First-principles data

SnPt2Se6 (space group #164), (0001)-plane biaxial strain: +1%; r2SCAN+D3(BJ); out-of-plane strain normal to (0001): -1.717 %